{"formula": "Au(111) on TiC(110) (rock salt structure)", "xc": "r2SCAN+rVV10", "spacing [Å]": 2.20}
{"formula": "Bi(0001) in contact with VN(001)", "xc": "r2SCAN+rVV10", "spacing [Å]": 2.82}